Task: estimate the DFT (r2SCAN) result for CaIn2N2 [R-3m].
Answer: interband ε2 (3 eV) 5.8 and interband ε2 (5 eV) 11

Task: estimate the DFT (r2SCAN) result for Zr2Co2Zn [P4/mbm].
Answer: states at the Fermi level per eV per atom of its element (Zr 4d) 0.73, states at the Fermi level per eV per atom of its element (Co 3d) 0.42 and states at the Fermi level per eV per atom of its element (Zn 3d) 0.012

Q: What does r²SCAN+rVV10 with HSE06 band edges give for cubic VN(100) on a cubic CdTe(100) substrate (remark: this method failed a lab check: a barrier's change between two metals on one substrate)?
A: The electron barrier is 0.10 eV and the hole barrier is 1.19 eV.

Q: What does DFT (r2SCAN) give for the (112) surface of cristobalite-type BPO4 [I-4] (ending in half a plane of O over BP, from the bulk band edges)?
A: The surface ionization energy is 11.34 eV.

Q: What does DFT (r2SCAN) give for BaMo2O4 [Imma]?
A: The theoretical smallest direct gap is 1.341 eV.

Task: estimate the r²SCAN+U result for cesium cerium chromium oxide (CsCeCrO4) [Imma].
Answer: site moments (Ce) 0.11 μB and site moments (Cr) 2.50 μB

Task: estimate the DFT (r2SCAN) result for strontium gallium germanide (SrGa3Ge) [I4mm].
Answer: colour CIELAB (L*) 82, colour CIELAB (a*) 2, colour CIELAB (b*) -2 and colour CIELAB (C*) 3

Task: estimate the DFT (r2SCAN) result for CuInSeS [I212121].
Answer: bulk modulus 67 GPa

Task: estimate the a dielectric-dependent hybrid + spin-orbit coupling result for the junction between β-Al0.5In0.25Ga1.25O3 and β-Ga1.75Al0.25O3, pseudomorphic on β-Ga2O3(−201) (remark: this method failed a lab check: barrier for holes).
Answer: hole barrier from the first layer into the second 0.160 eV

Q: What does hybrid DFT (HSE06) give for LTO lanthanum cuprate?
A: The theoretical band gap is 3.28 eV.

Task: estimate the r²SCAN+rVV10 result for Rb3BAs2 [C2/c].
Answer: rms displacement along one axis at 0 K (Rb) 0.058 Å, rms displacement along one axis at 0 K (B) 0.068 Å and rms displacement along one axis at 0 K (As) 0.056 Å

Task: estimate the DFT (r2SCAN) result for La5Al2 [Ibam].
Answer: electrons per atom (filled shells, La 5d) 2.3, band centre from the Fermi level (filled shells, La 5d) -1.15 eV, electrons per atom (filled shells, La 4f) 0.1, band centre from the Fermi level (filled shells, La 4f) -0.78 eV, electrons per atom (filled shells, Al 3p) 2.1 and band centre from the Fermi level (filled shells, Al 3p) -1.30 eV

Q: What does r²SCAN+U give for iron(II) titanate [Cc]?
A: The mean on site force constant (Fe) is 157 N/m, the mean on site force constant (Ti) is 340 N/m and the mean on site force constant (O) is 192 N/m.

Task: estimate the r²SCAN+U result for In2CrF5 [P-1].
Answer: bulk over shear modulus 1.52, longitudinal sound speed 2.26 km/s, transverse sound speed 1.34 km/s, mean sound speed 1.48 km/s, Debye temperature 173 K and minimum lattice thermal conductivity 0.42 W/(m K)

Q: What does DFT (r2SCAN) give for Ca3Ag(CO3)4 [C2]?
A: The mean Bader basin volume (Ag) is 18.6 Å³, the mean Bader basin volume (Ca) is 12.1 Å³, the mean Bader basin volume (C) is 3.2 Å³ and the mean Bader basin volume (O) is 15.4 Å³.

Task: estimate the r²SCAN+U result for calcium zinc manganese fluoride (CaZn2MnF8) [I-4].
Answer: electron density of states mass 0.32 m_e, effective density of conduction states at 300 K 4.6e+18 per cm³, distance to the next conduction band of its spin 3.89 eV, distance to the conduction bottom of the other spin 0.29 eV, hole mass 18 m_e and hole density of states mass 18 m_e